Calculated properties

formula; symmetry; theory; cell volume [Å³]; number of atoms in the cell
calcium gallium fluoride (CaGaF₅); C2/c, #15; HSE06+D3; 388.9; 28
PbCuO2; P4/nmm; rev-vdW-DF2; 127.3; 8